Calculated properties

formula; symmetry; case; functional; remark; result
Cs4Rb3NaF8; R-3m; -; DFT-HSE06; -; theoretical band gap 7.29 eV
tetragonal SnGa4Sb2Se; I-42m; V_Se defect, growth conditions most conducive to defect formation; r²SCAN+rVV10 with HSE06 band edges; -; "formation energy with Fermi level at valence band top (charge +2) 2.18 eV; formation energy with Fermi level at valence band top (charge +1) 2.40 eV; formation energy with Fermi level at valence band top (charge 0) 1.93 eV; formation energy with Fermi level at valence band top (charge -1) 2.56 eV; formation energy with Fermi level at valence band top (charge -2) 2.74 eV"
tetragonal SnNiPt2; I4/mmm; -; DFT-r2SCAN; -; sizes of spin moments (with spin-orbit coupling, Ni) 0.45 μB
amorphous Co83Nb6Ta6Zr5; -; -; DFT-r2SCAN; a learned potential made the glass; "harmonic heat capacity (100 K) 0.208 J/(g K); harmonic heat capacity (150 K) 0.273 J/(g K); harmonic heat capacity (200 K) 0.305 J/(g K); harmonic heat capacity (250 K) 0.322 J/(g K); harmonic heat capacity (300 K) 0.332 J/(g K); harmonic heat capacity (400 K) 0.342 J/(g K)"
amorphous Al49Si39La12 oxide; -; -; a learned potential; -; "density 3.076 g/cm³; number density 73.462 atoms/nm³; mean coordination of the cations 4.514"
cubic SnFe2Hf; Fm-3m; -; DFT-r2SCAN; -; highest zone-centre vibration of the computed cell 263.6 cm⁻¹
MgAuZn; P63/mmc; -; DFT-r2SCAN; -; "unscreened plasma energy of free electrons 8.02 eV; least unscreened plasma energy over polarisations 7.56 eV; lowest plasmon 8.23 eV; plasmonic quality −ε1/ε2 at 633 nm 1.9; sunlight absorbed by an opaque piece 19 %; daylight through a 10 nm film 35 %"
triclinic US2O9; P-1; -; DFT-r2SCAN; -; bulk modulus 29 GPa
BaCdPF; P4/nmm; -; HSE06+D3; -; theoretical band gap 1.85 eV
monoclinic Hf4C2N; C2/m; -; DFT-r2SCAN; metallic, and in good metals electrons carry most of the heat; "bulk over shear modulus 1.57; longitudinal sound speed 5.44 km/s; transverse sound speed 3.19 km/s; mean sound speed 3.54 km/s; Debye temperature 438 K; minimum lattice thermal conductivity 1.1 W/(m K)"
Be2Sn2As3P; C2; neutral Be vacancy, Be-rich; DFT-r2SCAN; -; unrelaxed formation energy 2.96 eV
trigonal FeMg2BaH8; P-3m1; -; DFT-r2SCAN; -; bulk modulus 55 GPa
orthorhombic ordered BaTe0.2Se0.8; Immm; at 600 kelvin; r²SCAN+rVV10; -; "frequency below which heat is carried in 100 nm grains (50%) 53 cm-1; frequency below which heat is carried in 100 nm grains (90%) 89 cm-1"
monoclinic InCs3O3; P21/c; -; r²SCAN+rVV10 shifted to the HSE06 gap; -; "refractive index at 589 nm (at 36° from a) 1.86; refractive index at 589 nm (along b) 1.89; refractive index at 589 nm (at 41° from c) 1.89"
orthorhombic ZrLa2O5; Pnma; CB electrons; HSE06 + spin-orbit coupling; -; "Seebeck coefficient at 300 K (doping 1e+18 per cm³) -639 μV/K; Seebeck coefficient at 300 K (doping 1e+19 per cm³) -442 μV/K; Seebeck coefficient at 300 K (doping 1e+20 per cm³) -254 μV/K; Seebeck coefficient at 300 K (doping 1e+21 per cm³) -85 μV/K"
orthorhombic Al4CaBaO8; Imm2; -; DFT-r2SCAN; -; mean electron mass 0.43 electron masses
C6H4ClN3; P-1; at 0.5 GPa; optPBE-vdW; doubtful; hole mass (harmonic mean over directions) 4.300 m_e
orthorhombic GaLa2SbO7; Imma; -; DFT-r2SCAN; -; "rms displacement along one axis at 298 K (La) 0.079 Å; rms displacement along one axis at 298 K (Ga) 0.069 Å; rms displacement along one axis at 298 K (Sb) 0.053 Å; rms displacement along one axis at 298 K (O) 0.076 Å"
In0.9375Ga0.0625P/In0.5625Ga0.4375As heterostructure on InP(110); -; -; HSE06 + spin-orbit coupling; -; "electron barrier from the first layer into the second -0.301 eV; hole barrier from the first layer into the second -0.442 eV; theoretical first layer's gap 1.351 eV; theoretical second layer's gap 0.608 eV"
CaO(100) (Fm-3m)/Ca2GeO4(100) (Pnma) interface; -; -; r²SCAN+rVV10; -; "work of separation 0.96 J/m²; shortest distance across 2.20 Å; interface dipole 0.78 eV"
pseudowollastonite-type BaGeO3; C2/c; F_O defect, Wyckoff position 8f (0.22, 0.41, 0.39); r²SCAN with HSE06 band edges; -; emission width at 300 K (hole capture at charge -1) 0.75 eV
hexagonal InTi2N; P63/mmc; Sn_In defect, substituted fraction x = 1/8; DFT-r2SCAN; -; "lattice constant a 3.068 Å; lattice constant c 14.02 Å; mean distance from the doped site to its 12 nearest neighbours 3.012 Å; change in volume per atom -0.159 %"
Sn2O(SO4); P-421c; interstitial Cu; r²SCAN with HSE06 band edges; further charges may be stable; "unpaired electrons (charge +2) 1; unpaired electrons (charge +1) 0.00; unpaired electrons (charge -1) 0.00"
C16H10CdN4O4S2; P-1; -; r²SCAN+rVV10; -; "field gradient Vzz (Cd) 9.22 ×10²¹ V/m²; field gradient's asymmetry (Cd) 0.22"
ZrV4Mn5; P4/mmm; -; DFT-r2SCAN; -; "magnetisation 0.30 T; spin polarisation at Fermi level -9 %"
orthorhombic C6H8BrN; Pnma; -; r²SCAN+rVV10; -; "quadrupole coupling size (Br) 48.1 MHz; highest NQR line (Br) 24.4 MHz"
orthorhombic Pd4Ba4Te3Se; Imm2; biaxially strained by +3% in the (010) plane; PET-OMat-S (machine-learned potential); -; lowest optical phonon at the zone centre (negative if imaginary) 16.23 cm⁻¹
hexagonal Ni3CaSi2; P6/mmm; -; DFT-r2SCAN; -; bulk modulus 141 GPa
monoclinic Co3FeB4; Pm; -; DFT-r2SCAN; -; "elastic constant (C44) 184 GPa; elastic constant (C55) 151 GPa; elastic constant (C66) 211 GPa; elastic constant (C15) 12.3 GPa; elastic constant (C25) 11.2 GPa; elastic constant (C35) 14.3 GPa"
orthorhombic Al2GaMgBa; Imm2; -; DFT-r2SCAN; -; "shear modulus 38.5 GPa; Young's modulus 91.5 GPa; Poisson ratio 0.19; density 3.87 g/cm³; hydrostatic bulk modulus 48.9 GPa; universal anisotropy index 0.30"
spinel Sc2MgSe4; -; -; DFT-r2SCAN; -; "nearest neighbours (Mg–Se) 2.57 Å; nearest neighbours (Sc–Se) 2.71 Å"
triclinic Bi9LaBa10O30; P-1; -; DFT-HSE06; -; theoretical band gap with spin-orbit coupling 1.09 eV